Calculated properties

Al₄Ir₅Ge (P4/mmm, tetragonal) ([110] axis strained uniaxially by -1%) was studied in DFT-r2SCAN, where its lowest zone-center optical phonon frequency (negative if imaginary) equals 27.69 cm⁻¹. Within MACE-MPA-0 (machine-learned potential), YCaSe₂ (P4/mmm, tetragonal) is found to have a lowest zone-center optical phonon frequency (negative if imaginary) of 79.43 cm⁻¹. CsCuCl2 (R-3m) was studied in DFT-r2SCAN, where its lowest zone-center optical phonon frequency (negative if imaginary) equals 62.67 cm⁻¹. Within PET-OMat-S (machine-learned potential), AlZn₂Ti₃ (P4/mmm, tetragonal) is found to have a lowest zone-center optical phonon frequency (negative if imaginary) of 105.3 cm⁻¹.